Computed values

Task: estimate the r2SCAN+rVV10 result for Ba3P14 [C2].
Answer: unit cell volume 879.9 Å³ and number of formula units Z 2

Task: estimate the DFT-r2SCAN result for the barium lanthanum gold silicide BaLaAuSi<sub>3</sub> [No. 38].
Answer: unit cell volume 585.1 Å³ and number of formula units Z 4

Task: estimate the PET-MAD-S 1.6 (machine-learned potential) result for SrPd4O8 [R-3m].
Answer: unit cell volume (hexagonal axes, 39 atoms) 570.9 Å³ and volume per atom 14.64 Å³

Q: What does DFT-r2SCAN give for Y<sub>3</sub>PBi<sub>2</sub> [No. 164]?
A: The unit cell volume (6 atoms) is 170.3 Å³ and the volume per atom is 28.39 Å³.

Task: estimate the optB86b-vdW result for RuPt<sub>2</sub>AgAl<sub>2</sub> intermetallic [No. 115].
Answer: unit cell volume (Z = 1) 105.5 Å³

Task: estimate the DFT-r2SCAN result for In2Ga4AlP7 [R3m].
Answer: unit cell volume (hexagonal axes) 916.1 Å³ and number of formula units Z 3

Q: What does DFT-PBEsol give for Al<sub>5</sub>P<sub>2</sub>As<sub>3</sub> [No. 119]?
A: The unit cell volume (20 atoms) is 437.1 Å³ and the volume per atom is 21.85 Å³.

Q: What does DFT-r2SCAN give for BaNb2F12 [P1]?
A: The unit cell volume (Z = 1) is 247.2 Å³.